Q: What does r2SCAN give for NaPb2IO6 (Fm-3m)?
A: The computed band gap is 3.43 eV.

Q: What does r2SCAN+U give for Mn2Si2O7 (C2/m) (remark: elastically unstable)?
A: The elastic constant (C11) is 135 GPa, the elastic constant (C12) is 73.5 GPa, the elastic constant (C13) is 89.7 GPa, the elastic constant (C22) is 321 GPa, the elastic constant (C23) is 157 GPa and the elastic constant (C33) is 279 GPa.

Q: What does HSE06 give for Na3Ba3AsSb2 (P-62m)?
A: The lowest optical phonon at the zone centre (negative if imaginary) is 67.49 cm⁻¹.

Task: estimate the r2SCAN+U+rVV10 result for FeIrBr6 (P-31c).
Answer: energy above hull 0.0 meV/atom, density 5.68 g/cm³ and formation energy with spin-orbit coupling -0.523 eV/atom

Q: What does r2SCAN-L give for Li2BaCd2Ge2 (R-3m)?
A: The computed band gap is 0.00 eV.

Task: estimate the r2SCAN+rVV10 result for the (001) surface of HfBi2 (I4/mmm).
Answer: surface energy 0.22 J/m²

Task: estimate the r2SCAN result for VMnAl2 (F-43m).
Answer: site moments (V) -2.04 μB and site moments (Mn) 2.84 μB

Task: estimate the r2SCAN+U shifted to the HSE06 gap result for Na4FeSbO6 (C2).
Answer: refractive index at long wavelengths 1.82, electronic permittivity 3.31, refractive index at 589 nm 1.86, birefringence at long wavelengths 0.081, birefringence at 589 nm 0.095 and Abbe number 25

Q: What does r2SCAN give for the (11-20) facet of potassium hexafluoroaurate (KAuF6) (R-3m) (outermost layer 2 F, subsurface KAuF2, from the bulk band edges)?
A: The surface ionization energy is 9.55 eV.

Q: What does HSE06 give for Ca2Hf7O16 (R-3)?
A: The formation energy is -3.57 eV per atom.

Q: What does r2SCAN+U+rVV10 give for LiMnI3 (C2/m)?
A: The Neel temperature is 11 K, the mean field temperature is 76 K, the Curie Weiss temperature is -77 K, the magnon bandwidth is 7.9 meV and the fastest magnon speed is 5.0 km/s.

Q: What does r2SCAN+rVV10 give for CaCd2Sb2 (P-3m1)?
A: The mean electron effective mass is 0.16 electron masses.